Computed values

HSE06 fit to orders run on Mg6TcO8 (Fm-3m), transition: Néel finished: mean-field Néel temperature T_N from HSE06 energy mapping = 13 K, θ_CW (HSE06, fit to magnetic configurations) = -39 K
HSE06 fit to orders run on Ca2CoSi2O7 (P-421m), transition: Néel finished: mean-field Néel temperature T_N from HSE06 energy mapping = 11 K, θ_CW (HSE06, fit to magnetic configurations) = -11 K, HSE06 spin-wave bandwidth from exchange constants fitted to magnetic orderings = 2 meV, spin-wave velocity (HSE06, total-energy mapping) = 1.1 km s⁻¹